We ran r2SCAN meta-GGA on LaFeGe₃ (Cmmm) and found that its plasma frequency is 2.19 eV, its root-mean-square Fermi velocity is 3.21 ×10⁵ m/s, its electrical resistivity times electron MFP is 36.6 ×10⁻¹⁶ Ω m², its minimum plasma frequency is 1.02 eV, its ωp,max is 2.87 eV and its ρ × λ (best axis) is 22.4 ×10⁻¹⁶ Ω m².
We ran r2SCAN meta-GGA on Sr₂Au₉Zn₃ (C222) and found that its plasma frequency is 4.83 eV, its root-mean-square Fermi velocity is 8.45 ×10⁵ m/s, its electrical resistivity times electron MFP is 19.1 ×10⁻¹⁶ Ω m², its minimum plasma frequency is 4.74 eV, its ωp,max is 4.90 eV and its ρ × λ (best axis) is 18.9 ×10⁻¹⁶ Ω m².
When K4Ce3InS8 (R-3m) is calculated with r²SCAN+rVV10, the plasma frequency is 0.82 eV, the root-mean-square Fermi velocity is 1.42 ×10⁵ m/s, the electrical resistivity times electron MFP is 244 ×10⁻¹⁶ Ω m², the minimum plasma frequency is 0.36 eV, the ωp,max is 0.97 eV and the ρ × λ (best axis) is 177 ×10⁻¹⁶ Ω m².
We ran r2SCAN meta-GGA on CaNi₂Cu (R-3m) and found that its plasma frequency is 3.05 eV, its root-mean-square Fermi velocity is 2.93 ×10⁵ m/s, its electrical resistivity times electron MFP is 16.5 ×10⁻¹⁶ Ω m², its minimum plasma frequency is 2.58 eV, its ωp,max is 3.26 eV and its ρ × λ (best axis) is 14.4 ×10⁻¹⁶ Ω m².
We ran r2SCAN meta-GGA on Rh₂CdGa (P4/mmm) and found that its plasma frequency is 5.37 eV, its root-mean-square Fermi velocity is 7.15 ×10⁵ m/s, its electrical resistivity times electron MFP is 13.4 ×10⁻¹⁶ Ω m², its minimum plasma frequency is 4.65 eV, its ωp,max is 5.69 eV and its ρ × λ (best axis) is 12.0 ×10⁻¹⁶ Ω m².
When Ti₂AlC (R3m) is calculated with r2SCAN meta-GGA, the plasma frequency is 3.59 eV, the root-mean-square Fermi velocity is 4.73 ×10⁵ m/s, the electrical resistivity times electron MFP is 18.9 ×10⁻¹⁶ Ω m², the minimum plasma frequency is 1.40 eV, the ωp,max is 4.28 eV and the ρ × λ (best axis) is 13.4 ×10⁻¹⁶ Ω m².
We ran r2SCAN meta-GGA on Sr₅Pd₂Ge (I4/mcm) and found that its plasma frequency is 1.96 eV, its root-mean-square Fermi velocity is 2.90 ×10⁵ m/s, its electrical resistivity times electron MFP is 39.9 ×10⁻¹⁶ Ω m², its minimum plasma frequency is 1.92 eV, its ωp,max is 2.03 eV and its ρ × λ (best axis) is 38.0 ×10⁻¹⁶ Ω m².
We ran r2SCAN meta-GGA on Ni₃Zn₂Ga (P4/mmm) and found that its plasma frequency is 6.00 eV, its root-mean-square Fermi velocity is 5.92 ×10⁵ m/s, its electrical resistivity times electron MFP is 9.55 ×10⁻¹⁶ Ω m², its minimum plasma frequency is 5.20 eV, its ωp,max is 7.34 eV and its ρ × λ (best axis) is 7.84 ×10⁻¹⁶ Ω m².